G₀W₀@HSE06 with spin-orbit coupling run on In4LiAs3 in No. 166, start: HSE06 finished: margin of the class by G0W0 = 0.16 eV, inversion energy by G0W0 (negative if inverted) = -0.16 eV, lasting inversion energy by G0W0 = -0.16 eV